{"formula": "Ti6AlP2", "sg": "P-62m, No. 189", "xc": "r2SCAN", "remark": "metallic, and in good metals electrons carry most of the heat", "Pugh's ratio B/G": 1.79, "longitudinal sound velocity v_L [km/s]": 7.50, "speed of sound (transverse waves) [km/s]": 4.25, "average speed of sound [km/s]": 4.72, "Debye temperature [K]": 564, "minimum phonon thermal conductivity [W/m·K]": 1.4}
{"formula": "HfGaGe", "sg": "Cmcm, No. 63", "xc": "r2SCAN", "remark": "metallic, and in good metals electrons carry most of the heat", "Pugh's ratio B/G": 1.55, "longitudinal sound velocity v_L [km/s]": 4.68, "speed of sound (transverse waves) [km/s]": 2.75, "average speed of sound [km/s]": 3.05, "Debye temperature [K]": 349, "minimum phonon thermal conductivity [W/m·K]": 0.84}
{"formula": "Ni2SiP", "sg": "Pbca, No. 61", "xc": "r2SCAN", "remark": "metallic, and in good metals electrons carry most of the heat", "Pugh's ratio B/G": 2.26, "longitudinal sound velocity v_L [km/s]": 6.81, "speed of sound (transverse waves) [km/s]": 3.59, "average speed of sound [km/s]": 4.02, "Debye temperature [K]": 518, "minimum phonon thermal conductivity [W/m·K]": 1.5}
{"formula": "BiSbTe2", "sg": "P3m1, No. 156", "xc": "r²SCAN+rVV10", "remark": "metallic, and in good metals electrons carry most of the heat", "Pugh's ratio B/G": 1.82, "longitudinal sound velocity v_L [km/s]": 2.67, "speed of sound (transverse waves) [km/s]": 1.50, "average speed of sound [km/s]": 1.67, "Debye temperature [K]": 153, "minimum phonon thermal conductivity [W/m·K]": 0.30}
{"formula": "MgMn2AlGe2", "sg": "P4mm, No. 99", "xc": "r2SCAN", "remark": "metallic, and in good metals electrons carry most of the heat", "Pugh's ratio B/G": 1.73, "longitudinal sound velocity v_L [km/s]": 5.01, "speed of sound (transverse waves) [km/s]": 2.86, "average speed of sound [km/s]": 3.18, "Debye temperature [K]": 371, "minimum phonon thermal conductivity [W/m·K]": 0.92}
{"formula": "YFePt6", "sg": "P4/mmm, No. 123", "xc": "r2SCAN", "remark": "metallic, and in good metals electrons carry most of the heat", "Pugh's ratio B/G": 2.66, "longitudinal sound velocity v_L [km/s]": 4.30, "speed of sound (transverse waves) [km/s]": 2.15, "average speed of sound [km/s]": 2.42, "Debye temperature [K]": 286, "minimum phonon thermal conductivity [W/m·K]": 0.76}
{"formula": "BaAu6Ge", "sg": "R-3m, No. 166", "xc": "r2SCAN", "remark": "metallic, and in good metals electrons carry most of the heat", "Pugh's ratio B/G": 5.72, "longitudinal sound velocity v_L [km/s]": 2.90, "speed of sound (transverse waves) [km/s]": 1.09, "average speed of sound [km/s]": 1.24, "Debye temperature [K]": 130, "minimum phonon thermal conductivity [W/m·K]": 0.35}
{"formula": "SrCa2Ag6", "sg": "P6/mmm, No. 191", "xc": "r2SCAN", "remark": "metallic, and in good metals electrons carry most of the heat", "Pugh's ratio B/G": 2.61, "longitudinal sound velocity v_L [km/s]": 3.35, "speed of sound (transverse waves) [km/s]": 1.68, "average speed of sound [km/s]": 1.89, "Debye temperature [K]": 194, "minimum phonon thermal conductivity [W/m·K]": 0.44}
{"formula": "Cu7S4", "sg": "Pnma, No. 62", "xc": "r2SCAN", "remark": "metallic, and in good metals electrons carry most of the heat", "Pugh's ratio B/G": 4.91, "longitudinal sound velocity v_L [km/s]": 4.48, "speed of sound (transverse waves) [km/s]": 1.79, "average speed of sound [km/s]": 2.03, "Debye temperature [K]": 244, "minimum phonon thermal conductivity [W/m·K]": 0.73}
{"formula": "Ba2GaTiTe5", "sg": "Cmc21", "xc": "r²SCAN+rVV10", "Pugh's ratio B/G": 1.85, "longitudinal sound velocity v_L [km/s]": 3.19, "speed of sound (transverse waves) [km/s]": 1.79, "average speed of sound [km/s]": 1.99, "Debye temperature [K]": 184, "minimum phonon thermal conductivity [W/m·K]": 0.36}
{"formula": "Nb3W4Cr", "sg": "P4/mmm, No. 123", "xc": "r2SCAN", "remark": "metallic, and in good metals electrons carry most of the heat", "Pugh's ratio B/G": 2.71, "longitudinal sound velocity v_L [km/s]": 5.24, "speed of sound (transverse waves) [km/s]": 2.61, "average speed of sound [km/s]": 2.93, "Debye temperature [K]": 345, "minimum phonon thermal conductivity [W/m·K]": 0.91}
{"formula": "HfZrFe4", "sg": "F-43m", "xc": "r2SCAN", "remark": "metallic, and in good metals electrons carry most of the heat", "Pugh's ratio B/G": 1.59, "longitudinal sound velocity v_L [km/s]": 5.34, "speed of sound (transverse waves) [km/s]": 3.12, "average speed of sound [km/s]": 3.46, "Debye temperature [K]": 421, "minimum phonon thermal conductivity [W/m·K]": 1.1}
{"formula": "Ca2MgO3", "sg": "Immm, No. 71", "xc": "r2SCAN", "Pugh's ratio B/G": 1.46, "longitudinal sound velocity v_L [km/s]": 8.43, "speed of sound (transverse waves) [km/s]": 5.05, "average speed of sound [km/s]": 5.58, "Debye temperature [K]": 719, "minimum phonon thermal conductivity [W/m·K]": 1.9}
{"formula": "Ag3Te2", "sg": "P-421m, No. 113", "xc": "r²SCAN+rVV10", "remark": "metallic, and in good metals electrons carry most of the heat", "Pugh's ratio B/G": 5.22, "longitudinal sound velocity v_L [km/s]": 2.88, "speed of sound (transverse waves) [km/s]": 1.13, "average speed of sound [km/s]": 1.28, "Debye temperature [K]": 129, "minimum phonon thermal conductivity [W/m·K]": 0.33}
{"formula": "InMo6S8", "sg": "R-3", "xc": "r2SCAN", "remark": "metallic, and in good metals electrons carry most of the heat", "Pugh's ratio B/G": 3.57, "longitudinal sound velocity v_L [km/s]": 4.16, "speed of sound (transverse waves) [km/s]": 1.88, "average speed of sound [km/s]": 2.12, "Debye temperature [K]": 238, "minimum phonon thermal conductivity [W/m·K]": 0.63}
{"formula": "Ba8Sr2Zn", "sg": "Immm, No. 71", "xc": "r2SCAN", "remark": "metallic, and in good metals electrons carry most of the heat", "Pugh's ratio B/G": 1.82, "longitudinal sound velocity v_L [km/s]": 2.20, "speed of sound (transverse waves) [km/s]": 1.24, "average speed of sound [km/s]": 1.38, "Debye temperature [K]": 105, "minimum phonon thermal conductivity [W/m·K]": 0.17}
{"formula": "Al4GeS7", "sg": "Pmn21, No. 31", "xc": "r2SCAN", "Pugh's ratio B/G": 1.84, "longitudinal sound velocity v_L [km/s]": 4.37, "speed of sound (transverse waves) [km/s]": 2.45, "average speed of sound [km/s]": 2.73, "Debye temperature [K]": 282, "minimum phonon thermal conductivity [W/m·K]": 0.62}
{"formula": "Zr2Ti2BiSb", "sg": "I4mm", "xc": "r2SCAN", "remark": "metallic, and in good metals electrons carry most of the heat", "Pugh's ratio B/G": 2.66, "longitudinal sound velocity v_L [km/s]": 4.62, "speed of sound (transverse waves) [km/s]": 2.31, "average speed of sound [km/s]": 2.59, "Debye temperature [K]": 279, "minimum phonon thermal conductivity [W/m·K]": 0.67}
{"formula": "Ti2NbN3", "sg": "Immm, No. 71", "xc": "r2SCAN", "remark": "metallic, and in good metals electrons carry most of the heat", "Pugh's ratio B/G": 1.66, "longitudinal sound velocity v_L [km/s]": 9.25, "speed of sound (transverse waves) [km/s]": 5.35, "average speed of sound [km/s]": 5.94, "Debye temperature [K]": 823, "minimum phonon thermal conductivity [W/m·K]": 2.4}
{"formula": "perovskite potassium vanadium trifluoride", "sg": "Pm-3m, No. 221", "xc": "r²SCAN+U", "Pugh's ratio B/G": 2.01, "longitudinal sound velocity v_L [km/s]": 6.03, "speed of sound (transverse waves) [km/s]": 3.30, "average speed of sound [km/s]": 3.68, "Debye temperature [K]": 453, "minimum phonon thermal conductivity [W/m·K]": 1.2}
{"formula": "TbPtSn", "sg": "P-62m, No. 189", "xc": "r2SCAN", "remark": "metallic, and in good metals electrons carry most of the heat", "Pugh's ratio B/G": 2.02, "longitudinal sound velocity v_L [km/s]": 4.06, "speed of sound (transverse waves) [km/s]": 2.22, "average speed of sound [km/s]": 2.47, "Debye temperature [K]": 264, "minimum phonon thermal conductivity [W/m·K]": 0.61}
{"formula": "Zr2Ni12P7", "sg": "P-6, No. 174", "xc": "r2SCAN", "remark": "metallic, and in good metals electrons carry most of the heat", "Pugh's ratio B/G": 2.55, "longitudinal sound velocity v_L [km/s]": 6.52, "speed of sound (transverse waves) [km/s]": 3.31, "average speed of sound [km/s]": 3.71, "Debye temperature [K]": 486, "minimum phonon thermal conductivity [W/m·K]": 1.4}
{"formula": "calcium indium sulfide", "sg": "Imma, No. 74", "xc": "r2SCAN", "Pugh's ratio B/G": 2.91, "longitudinal sound velocity v_L [km/s]": 5.03, "speed of sound (transverse waves) [km/s]": 2.44, "average speed of sound [km/s]": 2.74, "Debye temperature [K]": 282, "minimum phonon thermal conductivity [W/m·K]": 0.66}
{"formula": "Sb2TeS2", "sg": "R3m, No. 160", "xc": "r²SCAN+rVV10", "Pugh's ratio B/G": 1.77, "longitudinal sound velocity v_L [km/s]": 3.45, "speed of sound (transverse waves) [km/s]": 1.96, "average speed of sound [km/s]": 2.18, "Debye temperature [K]": 216, "minimum phonon thermal conductivity [W/m·K]": 0.46}
{"formula": "CaAgF3", "sg": "Pnma", "xc": "r2SCAN", "Pugh's ratio B/G": 3.43, "longitudinal sound velocity v_L [km/s]": 4.61, "speed of sound (transverse waves) [km/s]": 2.11, "average speed of sound [km/s]": 2.38, "Debye temperature [K]": 287, "minimum phonon thermal conductivity [W/m·K]": 0.81}
{"formula": "HfTiB3", "sg": "Cmcm, No. 63", "xc": "r2SCAN", "remark": "metallic, and in good metals electrons carry most of the heat", "Pugh's ratio B/G": 1.03, "longitudinal sound velocity v_L [km/s]": 8.04, "speed of sound (transverse waves) [km/s]": 5.23, "average speed of sound [km/s]": 5.73, "Debye temperature [K]": 787, "minimum phonon thermal conductivity [W/m·K]": 2.2}
{"formula": "TaTe2Br6", "sg": "P-1, No. 2", "xc": "r²SCAN+rVV10", "Pugh's ratio B/G": 2.04, "longitudinal sound velocity v_L [km/s]": 2.08, "speed of sound (transverse waves) [km/s]": 1.13, "average speed of sound [km/s]": 1.26, "Debye temperature [K]": 118, "minimum phonon thermal conductivity [W/m·K]": 0.24}
{"formula": "BaLa2TiN4", "sg": "Cmcm, No. 63", "xc": "r2SCAN", "Pugh's ratio B/G": 2.38, "longitudinal sound velocity v_L [km/s]": 5.28, "speed of sound (transverse waves) [km/s]": 2.74, "average speed of sound [km/s]": 3.07, "Debye temperature [K]": 347, "minimum phonon thermal conductivity [W/m·K]": 0.86}
{"formula": "X1-erbium monosilicate", "xc": "r2SCAN", "Pugh's ratio B/G": 2.44, "longitudinal sound velocity v_L [km/s]": 5.48, "speed of sound (transverse waves) [km/s]": 2.82, "average speed of sound [km/s]": 3.16, "Debye temperature [K]": 409, "minimum phonon thermal conductivity [W/m·K]": 1.2}
{"formula": "C12H11ClN2O", "sg": "P21, No. 4", "xc": "r²SCAN+rVV10", "Pugh's ratio B/G": 2.38, "longitudinal sound velocity v_L [km/s]": 3.35, "speed of sound (transverse waves) [km/s]": 1.74, "average speed of sound [km/s]": 1.95, "Debye temperature [K]": 272, "minimum phonon thermal conductivity [W/m·K]": 0.84}
{"formula": "SrCrNiP2", "sg": "I-4m2, No. 119", "xc": "r2SCAN", "remark": "metallic, and in good metals electrons carry most of the heat", "Pugh's ratio B/G": 1.70, "longitudinal sound velocity v_L [km/s]": 5.38, "speed of sound (transverse waves) [km/s]": 3.09, "average speed of sound [km/s]": 3.43, "Debye temperature [K]": 392, "minimum phonon thermal conductivity [W/m·K]": 0.95}
{"formula": "PdSnSe3", "sg": "C2/m, No. 12", "xc": "r²SCAN+rVV10", "Pugh's ratio B/G": 2.17, "longitudinal sound velocity v_L [km/s]": 2.76, "speed of sound (transverse waves) [km/s]": 1.48, "average speed of sound [km/s]": 1.65, "Debye temperature [K]": 165, "minimum phonon thermal conductivity [W/m·K]": 0.36}